First-principles data

Ba2ScHO3 in P4/nmm was studied in r2SCAN meta-GGA, where its E_hull equals 0.0 meV atom⁻¹, its cohesion energy equals 5.52 eV/atom and its crystal density equals 5.13 g cm⁻³.
Ca3SiAs4 in Pnma was studied in r2SCAN meta-GGA, where its E_hull equals 90 meV atom⁻¹, its cohesion energy equals 3.75 eV/atom and its crystal density equals 3.85 g cm⁻³.
PbTeO3 in C2/c was studied in r2SCAN meta-GGA, where its E_hull equals 9 meV atom⁻¹, its cohesion energy equals 3.93 eV/atom, its crystal density equals 6.99 g cm⁻³ and its energy of formation including the spin-orbit interaction equals -1.135 eV/atom. Measurements on PbTeO3 (cubic) find a density of 7.51 g/cm³ (X-ray density).
Within r2SCAN+rVV10, C2H2KN9 in P21/c is found to have an E_hull of 220 meV atom⁻¹, a cohesion energy of 4.58 eV/atom and a crystal density of 1.97 g cm⁻³.
C10H14O2 in P21 was studied in r2SCAN+rVV10, where its E_hull equals 120 meV atom⁻¹, its cohesion energy equals 4.69 eV/atom and its crystal density equals 1.26 g cm⁻³.
Within r2SCAN meta-GGA, PdPtS2 (palladium platinum sulfide) in Pmna is found to have an E_hull of 2 meV atom⁻¹, a cohesion energy of 4.43 eV/atom, a crystal density of 8.09 g cm⁻³ and an energy of formation including the spin-orbit interaction of -0.489 eV/atom.
Within r2SCAN meta-GGA, Ba2LaRuO6 (barium lanthanum ruthenium oxide) in C2/m is found to have an E_hull of 0.0 meV atom⁻¹, a cohesion energy of 5.79 eV/atom and a crystal density of 6.47 g cm⁻³.
Within r2SCAN+rVV10, EuInI3 (europium indium iodide) in Cmcm is found to have an E_hull of 20 meV atom⁻¹, a cohesion energy of 3.18 eV/atom, a crystal density of 5.25 g cm⁻³ and an energy of formation including the spin-orbit interaction of -1.281 eV/atom.
Cs2TcI4Br2 in C2/m was studied in r2SCAN+rVV10, where its E_hull equals 39 meV atom⁻¹, its cohesion energy equals 2.97 eV/atom, its crystal density equals 4.89 g cm⁻³ and its energy of formation including the spin-orbit interaction equals -1.075 eV/atom.
Within r2SCAN+U+rVV10, CsRbCuBr4 (cesium rubidium copper bromide) in P21 is found to have an E_hull of 14 meV atom⁻¹ and a crystal density of 4.15 g cm⁻³.
Within r2SCAN+U, KMn(SO4)2 in C2/m is found to have an E_hull of 0.0 meV atom⁻¹ and a crystal density of 2.83 g cm⁻³.
Within r2SCAN meta-GGA, Mg2ScPaS6 (magnesium scandium protactinium sulfide) in R3 is found to have an E_hull of 49 meV atom⁻¹, a cohesion energy of 4.95 eV/atom, a crystal density of 3.90 g cm⁻³ and an energy of formation including the spin-orbit interaction of -1.801 eV/atom.